Computed values

MACE-MPA-0 (machine-learned potential) gives CaMnAsBr [Pmm2] (remark: not the ground state) a unit cell volume of 102.5 Å³ and a number of atoms in the cell of 4.
PET-OMAD-S (machine-learned potential) gives Si$_2$GeSn [P$\bar{4}$m2] a unit cell volume of 95.83 Å³ and a number of formula units Z of 1.
PBEsol predicts that TiPt$_2$In [P4/mmm] has a unit cell volume (4 atoms) of 65.83 Å³.
r²SCAN gives Fe$_2$CuGe [P4/mmm] a unit cell volume (28 atoms) of 344.4 Å³.
r²SCAN gives FeIrO4 [Cmmm] a unit cell volume (12 atoms) of 125.8 Å³ and a volume per atom of 10.48 Å³.
WC gives HfZrCu [I4mm] a unit cell volume of 110.3 Å³ and a number of formula units Z of 2.
PBEsol predicts that Mn3Al [Fm-3m] (remark: not the ground state) has a unit cell volume of 177.5 Å³, a number of atoms in the cell of 16 and a volume per atom of 11.09 Å³.
PBEsol predicts that NaCdF$_3$ [R3c] has a unit cell volume (hexagonal axes) of 432.1 Å³ and a number of atoms in the cell of 30.
BLYP gives Co$_2$InGe$_2$ [P$\bar{3}$m1] a unit cell volume (Z = 1) of 84.37 Å³.
r2SCAN+rVV10 gives AgGe$_2$Te$_3$ [P$\bar{1}$] a unit cell volume of 357.8 Å³ and a number of formula units Z of 2.
HSE06 gives Tl2HfBr2I4 [C2/m] a unit cell volume (Z = 2) of 727.2 Å³.
SevenNet-l3i5 (machine-learned potential) predicts that HfZrC$_2$ [R$\bar{3}$m] has a unit cell volume (hexagonal axes) of 154.8 Å³ and a number of formula units Z of 3.
PBEsol gives GdCoGe$_3$ [I4mm] a unit cell volume (Z = 2) of 172.6 Å³.
PET-OMAD-S (machine-learned potential) gives D022 niobium trialuminide a unit cell volume (8 atoms) of 125.2 Å³ and a volume per atom of 15.66 Å³.
rev-vdW-DF2 predicts that HfZr$_2$S$_3$Se$_3$ [Cm] has a unit cell volume (Z = 2) of 425.6 Å³.
LAK predicts that TlSe-type thallium indium ditelluride has a unit cell volume (16 atoms) of 601.9 Å³.